compound & symmetry & functional & result \\
\hline
SrAgSb & P-6m2 & PBEsol & volume of the conventional unit cell 248.4 Å³; number of formula units Z 3; volume per atom 27.60 Å³ \\
hexagonal Co3Ni & P6_3/mmc & r2SCAN & volume of the conventional unit cell 84.80 Å³; number of atoms in the cell 8 \\
tetragonal Sr2ZrNbO6 & P4/mmm & PBE & volume of the conventional unit cell (Z = 1) 139.7 Å³ \\
MoTa4NbC6 & P3m1 & r2SCAN & volume of the conventional unit cell (12 atoms) 132.0 Å³; volume per atom 11.00 Å³ \\
ZnSiO3 & R32 & rigid-ion Morse (force field) & volume of the conventional unit cell (hexagonal axes) 268.6 Å³; number of atoms in the cell 30; volume per atom 8.954 Å³ \\
tetragonal Ga3BSb4 & P-4m2 & optB88-vdW & volume of the conventional unit cell 218.3 Å³; number of formula units Z 1; volume per atom 27.29 Å³ \\
B20 ruthenium monosilicide & - & LDA & volume of the conventional unit cell (Z = 4) 102.2 Å³ \\
orthorhombic Zr3VN4 & Pmm2 & AM05 & volume of the conventional unit cell (8 atoms) 87.57 Å³ \\
3R-gallium selenide & - & SCAN+rVV10 & volume of the conventional unit cell (hexagonal axes, 12 atoms) 292.7 Å³ \\
rhombohedral Ge3C & R3m & PBEsol & volume of the conventional unit cell (hexagonal axes, Z = 3) 205.0 Å³; volume per atom 17.09 Å³ \\
orthorhombic Y3MgCuAu2In2 & Amm2 & r2SCAN & volume of the conventional unit cell 397.4 Å³; number of formula units Z 2 \\
Cu3AuZn3 & P-1 & r2SCAN & volume of the conventional unit cell 186.2 Å³; number of atoms in the cell 14; volume per atom 13.30 Å³ \\
orthorhombic vanadium monosulfide (VS) & Cmcm & r2SCAN+rVV10 & volume of the conventional unit cell (16 atoms) 251.8 Å³ \\
La2Pd8Si3As2 & Cmce & r2SCAN & volume of the conventional unit cell (Z = 4) 1087 Å³ \\
monoclinic SrMg2Ti2O7 & Cm & HSE06 & volume of the conventional unit cell 542.1 Å³; number of atoms in the cell 48 \\
kesterite silver zinc tin sulfide & - & r2SCAN & volume of the conventional unit cell (16 atoms) 367.7 Å³ \\
orthorhombic V3Ru & Immm & r2SCAN+SOC & volume of the conventional unit cell (Z = 2) 105.3 Å³ \\
tetragonal Co2AgCu & P4mm & PBEsol & volume of the conventional unit cell 49.09 Å³; number of atoms in the cell 4 \\
monoclinic Ti4Zn2Al3Ga3 & Cm & PBEsol & volume of the conventional unit cell 362.4 Å³; number of formula units Z 2; volume per atom 15.10 Å³ \\
Ba2Ca3O5 & C2/m & r2SCAN & volume of the conventional unit cell (160 atoms) 2629 Å³; volume per atom 16.43 Å³ \\
Ta4AlC3 MAX phase & - & r2SCAN & volume of the conventional unit cell 203.4 Å³; number of formula units Z 2; volume per atom 12.71 Å³ \\
tetragonal ScRh4Ge6 & I-42m & r2SCAN & volume of the conventional unit cell (Z = 2) 376.2 Å³ \\
W5Mo & P4/mmm & r2SCAN+SOC & volume of the conventional unit cell (6 atoms) 95.21 Å³ \\
monoclinic Ag2Al & P2/m & PBEsol & volume of the conventional unit cell (6 atoms) 96.57 Å³ \\
La2Ir2I & P-6m2 & r2SCAN+rVV10 & volume of the conventional unit cell (5 atoms) 142.4 Å³; volume per atom 28.48 Å³ \\
rhombohedral calcium uranate & - & r2SCAN & volume of the conventional unit cell (hexagonal axes) 229.0 Å³; number of formula units Z 3; volume per atom 12.72 Å³ \\
PbTe & P63/mmc & PET-OMAD-S (machine-learned potential) & volume of the conventional unit cell (Z = 2) 165.7 Å³ \\
trigonal Sr4Nb2O9 & P-3c1 & r2SCAN & volume of the conventional unit cell (30 atoms) 457.5 Å³ \\
tetragonal Bi3O4Br & P4/mmm & LAK & volume of the conventional unit cell 152.7 Å³; number of atoms in the cell 8 \\
CsCl-type cesium bromide & Pm-3m & PET-OMat-S (machine-learned potential) & volume of the conventional unit cell 84.83 Å³; number of formula units Z 1 \\
trigonal Sn2SiGe3 & P3m1 & PBEsol & volume of the conventional unit cell 313.9 Å³; number of atoms in the cell 12; volume per atom 26.16 Å³ \\
Hf4RhGa & P4/mmm & TPSS & volume of the conventional unit cell (6 atoms) 113.7 Å³ \\